DFT results

## BaPr2MnS5 [I4/mcm], (102) facet, outermost layer Pr, subsurface S
DFT-r2SCAN results
shift of the outer Pr atoms toward the vacuum, relative to the slab midplane: -0.40 Å

## CoGe [Pnma], (011) surface, ending in Ge over Co
DFT-r2SCAN results
shift of the outer Ge atoms toward the vacuum, relative to the slab midplane: -0.18 Å